Simulation summary

crystal  space group  system  method  remark  result
InAlSb2  P3m1  -0.75% biaxial strain in the (0001) plane  GW (G0W0@PBEsol)  -  calculated band gap 0.94 eV
amorphous Hf-Y-O (cation ratio Hf:Y = 54:46)  -  -  r2SCAN+rVV10  a learned potential made the glass  mean Born charge (Hf) 4.84 e; mean Born charge (O) -2.48 e; mean Born charge (Y) 3.86 e
ordered ScNi₄Al₀.₅In₀.₅  Immm  -  optB86b-vdW  doubtful: it includes the strain energy of another functional's geometry  energy of mixing from ScNi4Al and ScNi4In in the Cmmm structure 0.565 meV/atom
ZrMo₂SiC₄  P3m1  (101̄0) in-plane biaxial strain of +1%  DFT-r2SCAN  without LO-TO splitting  highest zone-center phonon frequency 749 cm⁻¹
Sc₂Zr₂Ti₃MnP₄  Cmm2  -  DFT-r2SCAN  -  net magnetic moment 0.14 μB per atom
B8 MgTe  -  native Mg interstitial (Mgᵢ), under the most favorable growth conditions for the defect  r2SCAN+rVV10 with HSE06 band edges  further charges may be stable  formation energy with Fermi level in mid gap 0.51 eV
BiGaO₃  P2₁/c  -  DFT-r2SCAN  -  bulk over shear modulus 1.75; longitudinal sound speed 3.55 km/s; transverse sound speed 2.02 km/s; mean sound speed 2.24 km/s; Debye temperature 275 K; minimum lattice thermal conductivity 0.72 W/(m K)
amorphous Al62Si21B17 oxynitride with 47% N  -  -  r2SCAN+rVV10  a learned potential made the glass  harmonic heat capacity (500 K) 1.03 J/(g K); harmonic heat capacity (600 K) 1.10 J/(g K)
monoclinic Li₂SO₄  -  -  DFT-r2SCAN  -  electron Frohlich coupling 2.44; electron polaron binding 206 meV; electron polaron mass 1.0 m_e; mean longitudinal polar phonon 82 meV
Ca₃Au₂Sn₄  C2/m  -  DFT-r2SCAN  -  interband ε2 (3 eV) 13; interband ε2 (5 eV) 5.3
Cs₂HfO₃  Cmcm  -  DFT-r2SCAN  -  net magnetic moment 0.00 μB per atom
Ag2HgSiS4  Pmn21  self-trapped electron  DFT-r2SCAN  no self-trapped carrier was found  trapping energy 0.00 eV
NiCu3Ga  Cmcm  -  DFT-r2SCAN  -  states at the Fermi level 0.36 per eV per atom
W2Pt2AlCu  P21/m  2 + 2 superlattice  DFT-r2SCAN  -  mean distance from Cu to its 12 nearest neighbours 2.701 Å; mean distance from Al to its 12 nearest neighbours 2.694 Å
Eu₂BiVO₆  Cmc2₁  -  r2SCAN shifted to the HSE06 gap  -  refractive index at long wavelengths 2.91; electronic permittivity 8.46; refractive index at 589 nm 1.80; birefringence at long wavelengths 0.520; birefringence at 589 nm 0.109; onset of direct absorption at 1 per μm 1.07 eV
ScCu₂Ga deposited on Ga₂AsSb(001)  -  -  r2SCAN with HSE06 band edges  this method failed its lab check  electron barrier -0.07 eV; hole barrier 0.49 eV
HfZr₂WN₄  Pmm2  -  DFT-PBEsol  -  formation energy -1.44 eV per atom
TlNbO₄  Pnc2  -  SevenNet-l3i5 (machine-learned potential)  -  formation energy -1.74 eV per atom
Ba₂V₃O₉(100) surface  P2₁  terminated by O (out of 3 O), with 2 O (out of 3 O) and V beneath, from the bulk band edges  DFT-r2SCAN  -  surface ionization energy 6.44 eV
HgPtCl5  C2/c  -  r2SCAN+rVV10  -  unscreened plasma energy of free electrons 2.00 eV; least unscreened plasma energy over polarisations 0.07 eV; lowest plasmon 1.76 eV; width of clear window above plasmon 0.70 eV; sunlight absorbed by an opaque piece 72 %; daylight through a 10 nm film 83 %
BaSrTi2N4  P4mm  -  r2SCAN with spin–orbit coupling  The undoped crystal's own electrons and holes change the coefficient by 10 μV/K or more up to 10¹⁸ per cm³ at 900 K, and the second set's often at heavier doping and lower temperature too. Those values hang on the gap, and on giving electrons and holes the same relaxation time. r2SCAN usually makes a gap too narrow. HSE06 gives these bands a gap of 1.83 eV  undoped Seebeck coefficient (600 K) -487 μV/K; undoped Seebeck coefficient (900 K) -279 μV/K
SrBi₃CuS₆  Pmc2₁  -  DFT-r2SCAN  -  energy above hull 2 meV/atom; cohesive energy 3.53 eV/atom; density 6.11 g/cm³; formation energy with spin-orbit coupling -0.695 eV/atom
LuYIr8B8  P-4m2  -  DFT-r2SCAN  -  density 14.68 g/cm³; energy above competing phases 63 meV/atom; cohesive energy 6.93 eV/atom; states at Fermi level 0.37 per eV per atom
HfCuSi2  P4/nmm  -  DFT-r2SCAN  -  superconducting temperature at other mu star (0.10) 0.67 K; superconducting temperature at other mu star (0.16) 0.00 K
BeAlGaTe4  P1  2 + 2 superlattice  DFT-r2SCAN  -  mean electron effective mass 0.32 electron masses
Al₁₇O₂₁N₃  P1  native N interstitial (Nᵢ)  DFT-HSE06  -  transition level above valence band (0/-1) 3.29 eV; transition level below conduction band (0/-1) 2.57 eV; transition level above valence band (-1/-3) 3.82 eV; transition level below conduction band (-1/-3) 2.05 eV
MnRh₂In  P4/mmm  (001) in-plane biaxial strain of -2%  PBEsol+DMFT  -  largest lasting moment of a d shell in the paramagnet 3.966 μB; largest instantaneous moment of a d shell 4.072 μB
U4Ni11Ga20  C2/m  -  DFT-r2SCAN  -  states at the Fermi level 0.46 per eV per atom
NaCdSb  Pnma  -  r2SCAN with spin–orbit coupling  The undoped crystal's own electrons and holes change the coefficient by 10 μV/K or more up to 10¹⁸ per cm³ at 300 K, up to 10¹⁹ at 600 K and up to 10²⁰ at 900 K, and the second set's often at heavier doping and lower temperature too. Those values, of which some even have their sign reversed, hang on the gap, and on giving electrons and holes the same relaxation time. r2SCAN usually makes a gap too narrow. HSE06 gives these bands a gap of 0.43 eV  undoped conductivity over relaxation time (300 K) 0.014 ×10¹⁸ per Ω m s; undoped conductivity over relaxation time (600 K) 0.44 ×10¹⁸ per Ω m s; undoped conductivity over relaxation time (900 K) 1.7 ×10¹⁸ per Ω m s
ZrTiCu  I4mm  -  DFT-r2SCAN  -  interband ε2 (3 eV) 11; interband ε2 (5 eV) 8.9
ordered Zr₀.₅Ti₀.₅SiO₄  C222  -  DFT-r2SCAN  -  formation energy -3.04 eV per atom
KSnO(PO₄)  Pna2₁  native K interstitial (Kᵢ), under the most favorable growth conditions for the defect  r2SCAN with HSE06 band edges  further charges may be stable  formation energy with Fermi level at valence band top (charge +1) -2.82 eV